{"formula": "chalcopyrite CuBSe2", "sg": "I-42d", "xc": "r²SCAN", "average total dielectric constant (electronic + ionic)": 9.9, "average polar optical phonon (POP) energy [meV]": 49, "⟨ħω_ph⟩ [meV]": 32}
{"formula": "half-Heusler TiRhSb", "sg": "F-43m", "xc": "r²SCAN", "average total dielectric constant (electronic + ionic)": 25.7, "average polar optical phonon (POP) energy [meV]": 34, "⟨ħω_ph⟩ [meV]": 23}
{"formula": "Ga4As3P", "sg": "P-43m", "xc": "r²SCAN", "average total dielectric constant (electronic + ionic)": 12.9, "average polar optical phonon (POP) energy [meV]": 39, "⟨ħω_ph⟩ [meV]": 25}
{"formula": "monoclinic CaZnP (calcium zinc phosphide)", "sg": "C2/m", "xc": "r²SCAN", "average total dielectric constant (electronic + ionic)": 17.5, "average polar optical phonon (POP) energy [meV]": 37, "⟨ħω_ph⟩ [meV]": 23}
{"formula": "stannite Cu2BeSnS4", "xc": "r²SCAN", "average total dielectric constant (electronic + ionic)": 11.4, "average polar optical phonon (POP) energy [meV]": 41, "⟨ħω_ph⟩ [meV]": 30}